Computed values

Formula	Space group	Functional	Remark	Result
Y2ONCl	I-4m2	r2SCAN+D4	-	unit cell volume 194.2 Å³; number of atoms in the cell 10
Sc5Ag4Cd	P4/mmm	r2SCAN-L	-	unit cell volume 204.6 Å³; number of formula units Z 1
NaLiZnS2	P3m1	BEEF-vdW	-	unit cell volume (Z = 1) 93.73 Å³; volume per atom 18.75 Å³
half-Heusler MnPtSn	-	r²SCAN	-	volume of the conventional unit cell 239.0 Å³; number of formula units Z 4
BaInAlTe4	P4/nbm	r2SCAN+rVV10	-	conventional cell volume (14 atoms) 519.1 Å³; volume per atom 37.08 Å³
YScGaN3	P3m1	PET-MAD-S 1.6 (machine-learned potential)	-	cell volume 70.29 Å³; number of formula units Z 1
zinc tin nitride	P3m1	HSE06	-	volume of the unit cell 48.44 Å³; number of formula units Z 1
LaGdGa2Al6	Amm2	PET-OMat-S (machine-learned potential)	-	conventional cell volume (20 atoms) 408.3 Å³
RbAgLa2Se4	R3m	r2SCAN+rVV10	-	volume of the unit cell (hexagonal axes, 24 atoms) 743.8 Å³; volume per atom 30.99 Å³
Cu2ZnSnS2Te2	Fmm2	HSE06	-	unit-cell volume 778.9 Å³; number of atoms in the cell 32
Nb2CN	Pnnm	GGA-PBE	-	conventional cell volume 87.61 Å³; number of formula units Z 2
half-Heusler DyNiSb	-	PBE+U	-	cell volume 259.0 Å³; number of atoms in the cell 12
TaIn2	P6222	PET-MAD-S 1.6 (machine-learned potential)	-	conventional cell volume (Z = 3) 185.5 Å³; volume per atom 20.61 Å³
In3Ga2Te3Se2	C2/m	MACE-MPA-0 (machine-learned potential)	-	unit-cell volume 544.0 Å³; number of atoms in the cell 20
Ni6SbSe2	I4mm	GGA-PBE	-	conventional cell volume 256.8 Å³; number of formula units Z 2; volume per atom 14.27 Å³
B2 HfCo	Pm-3m	WC	not the ground state	volume of the conventional unit cell (2 atoms) 29.93 Å³
Ag7AsS6	P213	AM05	-	unit cell volume 1122 Å³; number of formula units Z 4
SbBr3	P63	PET-MAD-S 1.6+D3(BJ) (machine-learned potential)	-	cell volume V (8 atoms) 288.9 Å³
half-Heusler TiIrAs	F-43m	r2SCAN+rVV10	-	unit cell volume (Z = 4) 203.9 Å³
SnSiGe2	R3m	PET-OMat-S (machine-learned potential)	-	cell volume V (hexagonal axes) 309.8 Å³; number of atoms in the cell 12; volume per atom 25.82 Å³
La3Bi2Se	Immm	r²SCAN	-	volume of the unit cell 409.6 Å³; number of atoms in the cell 12
Ti3TaRu4	I4/mmm	r²SCAN	-	unit cell volume (Z = 2) 235.8 Å³; volume per atom 14.74 Å³
calcium diiodide	Pnnm	SevenNet-0 (machine-learned potential)	-	unit cell volume (Z = 2) 257.6 Å³
TbAlH6	R-3m	r²SCAN	-	cell volume V (hexagonal axes) 202.6 Å³; number of formula units Z 3; volume per atom 8.440 Å³
KAgPdBr4	Pmmm	PET-MAD-S 1.6 (machine-learned potential)	-	unit-cell volume (7 atoms) 208.2 Å³
FeB-type LaSi	Pnma	GGA-PBEsol	-	cell volume (8 atoms) 198.1 Å³
MoAl5	Amm2	SCAN	-	unit cell volume (Z = 2) 184.8 Å³
MgZn2O3	P-3m1	PBE+D4	-	cell volume V 58.46 Å³; number of formula units Z 1
Sc3AsSe3Te3	R3m	LDA	-	unit cell volume (hexagonal axes, Z = 3) 748.7 Å³; volume per atom 24.96 Å³
PdBi	P21/c	r²SCAN	-	cell volume V 342.7 Å³; number of atoms in the cell 16; volume per atom 21.42 Å³
Nd3PrFe8P8	P4/mmm	GGA-PBE	-	unit cell volume 304.6 Å³; number of atoms in the cell 20
FrYTe2	R-3m	r2SCAN+rVV10	-	unit cell volume (hexagonal axes, Z = 3) 477.1 Å³